Cu2AuI2Br2 [Cmm2] was studied in PET-OMat-S (machine-learned potential), where its conventional cell volume equals 423.8 Å³ and its number of atoms in the cell equals 14.